Calculated properties

With r²SCAN, we obtain for Ga1 La3 Mn1 S7 (space group P6_3, hexagonal) a highest phonon frequency of 389 cm-1, a highest longitudinal phonon frequency at gamma of 389 cm-1, a mean phonon frequency of 185 cm-1, a Debye temperature of the mean phonon frequency of 355 K, a widest phonon gap of 39 cm-1 and a zero point energy of 34.4 meV/atom.

Calculations on C6H5Cl2NaO4S (space group P2_1/c, monoclinic) with HSE yield a calculated least direct gap of 4.79 eV and a calculated band gap with spin-orbit coupling of 4.79 eV.

Calculations on Si(B) (next to 1 As and 3 P) in As3 B7 P2 Sb2 (space group R3m, rhombohedral) (on 1 of 28 sublattice sites) with LDA (remark: doubtful: it includes the strain energy of another functional's geometry) yield a substitution energy of 1.04 eV.

With TASK, we obtain for Ge1 Si5 (space group P3m1, trigonal) a calculated band gap of 1.02 eV.

With PET-OMat-S (machine-learned potential), we obtain for Al1 C2 Mo1 Nb2 (space group P3m1, trigonal) (remark: without LO-TO splitting) a top optical phonon of 602 cm⁻¹.

Calculations on Hf1 K3 Np3 S8 (space group R-3m, rhombohedral) with r2SCAN+rVV10 yield a calculated band gap of 0.27 eV.

With r2SCAN+rVV10, we obtain for AlInN2(010) [Pmc2_1] [wurtzite (10-10)] covered by LuIr2(100) [Fd-3m] (remark: this method failed a lab check: work of separation) a work of separation of 3.37 J/m².

With r2SCAN+rVV10 and r2SCAN, we obtain for BiCuS2 (space group Pnma) a hole Frohlich coupling of 1.63, a hole polaron binding of 36 meV and a mean longitudinal polar phonon of 21 meV.

Calculations on Al9 Ga4 Sc11 (space group Cmmm, orthorhombic) with r²SCAN yield an electrons per atom (filled shells, Sc 3d) of 2.0, a band centre from the Fermi level (filled shells, Sc 3d) of -1.82 eV, an electrons per atom (filled shells, Ga 4s) of 1.1, a band centre from the Fermi level (filled shells, Ga 4s) of -7.03 eV, an electrons per atom (filled shells, Ga 4p) of 2.4 and a band centre from the Fermi level (filled shells, Ga 4p) of -2.94 eV.

Calculations on NbTe3 (space group Cmcm) with PBEsol + spin-orbit coupling yield a resistivity rise at 300 K of 0.35 % per K, a resistivity at 77 K of 10 μΩ cm, a resistivity of 8nm wire along best of three axes at 300 K of 37 μΩ cm, a current weighted mean free path at 300 K of 4.9 nm, a Drude lifetime at 300 K of 10 fs and an electronic thermal conductivity by Wiedemann Franz at 300 K of 13 W/(m K).

Calculations on the (110) surface of Ca3Ga2P4 (space group C2/c) (ending in Ca over P, from the bulk band edges) with HSE yield a surface ionization energy of 3.50 eV.

With r2SCAN shifted to the HSE06 gap, we obtain for Hg1 P2 (space group P4_32_12, tetragonal) a calculated onset above band gap of 0.17 eV, an onset of direct absorption at 10 per μm of 2.28 eV, a direct absorption at 589 nm of 1.7 per μm and an efficiency of an ideal solar cell 0.5 μm thick by direct absorption of 20.8 %.

Calculations on FeCoSn (space group P63/mmc) with PBEsol+DMFT yield a largest lasting moment of a d shell in the paramagnet of 2.128 μB and a largest instantaneous moment of a d shell of 2.470 μB.

With r²SCAN, we obtain for Al1 Pd1 Pt2 Zn2 Zr3 (space group Amm2, orthorhombic) a field gradient Vzz (Pd) of 5.10 ×10²¹ V/m², a field gradient's asymmetry (Pd) of 0.79, a quadrupole coupling size (Pd) of 81.4 MHz, a highest NQR line (Pd) of 22.3 MHz, a field gradient Vzz (Zn) of 1.80 ×10²¹ V/m² and a field gradient's asymmetry (Zn) of 0.82.

Calculations on As1 K1 Sn1 (space group P3m1, trigonal) with LDA yield a lowest optical phonon at the zone centre (negative if imaginary) of 96.13 cm⁻¹.

With r2SCAN+rVV10, we obtain for a (110) slab of La4 S1 Se3 (space group Cmmm, orthorhombic) (top layer 2 La, then 2 Se) a work function of 3.36 eV.

With r²SCAN, we obtain for Al3 Au1 Hf3 Ni1 Rh1 (space group P-6, hexagonal) a field gradient Vzz (Ni) of 2.47 ×10²¹ V/m² and a field gradient's asymmetry (Ni) of 0.00.

With r²SCAN, we obtain for O6 Re2 Sc1 (space group P2_1/c, monoclinic) a bulk modulus of 250 GPa.

With r²SCAN, we obtain for Co2 Ni1 (space group Fd-3m, cubic) an energy of formation of 0.21 eV per atom.

Calculations on O5 Pd1 Te2 (space group C2/c, monoclinic) with r2SCAN+rVV10 yield a bulk over shear modulus of 1.57, a longitudinal sound speed of 3.66 km/s, a transverse sound speed of 2.15 km/s, a mean sound speed of 2.38 km/s, a Debye temperature of 291 K and a minimum lattice thermal conductivity of 0.74 W/(m K).

With r2SCAN+rVV10 with HSE06 band edges, we obtain for I4/mcm Mo5Si3(110) on P-3m1 BaMg2Sb2(0001) (remark: this method failed a lab check: a barrier's change between two metals on one substrate) an electron barrier of 0.512 eV and a hole barrier of 0.654 eV.

Calculations on Cd1 Hg2 Te3 (space group Cc, monoclinic) with r2SCANh yield a calculated band gap of 0.49 eV.

Calculations on Mo vacancy in MoSeS (space group P-6m2) (site 1d at 1/3 2/3 0.5) with r2SCAN+rVV10 with HSE06 band edges yield a zero phonon line (electron capture at charge +1) of 0.70 eV, a relaxation energy (electron capture at charge +1) of 0.08 eV, an emission peak if radiative (electron capture at charge +1) of 0.62 eV and an emission width at 300 K (electron capture at charge +1) of 0.15 eV.

Calculations on pseudobrookite-type Sc2TiO5 with r²SCAN yield an elastic constant (C11) of 295 GPa, an elastic constant (C12) of 140 GPa, an elastic constant (C13) of 116 GPa, an elastic constant (C22) of 293 GPa, an elastic constant (C23) of 90.1 GPa and an elastic constant (C33) of 304 GPa.